Calculated properties

AgP2 [P21/c], electrons / HSE06 + spin-orbit coupling / maximum S²σ/τ at room temperature: 13 ×10¹⁰ W/(m K² s) / maximum S²σ/τ at 600 K: 39 ×10¹⁰ W/(m K² s) / maximum S²σ/τ at 900 K: 68 ×10¹⁰ W/(m K² s)
La3Pd2Al7 [R-3m] / r²SCAN / computed bandgap energy: 0.00 eV
magnesium orthogermanate [Pnma], positive charge carriers (holes) / HSE06 + spin-orbit coupling / maximum S²σ/τ at room temperature: 15 ×10¹⁰ W/(m K² s) / maximum S²σ/τ at 600 K: 26 ×10¹⁰ W/(m K² s)
Y2Au4In3 [P-3m1] / r²SCAN / resistivity × MFP, worst axis: 17.6 ×10⁻¹⁶ Ω m²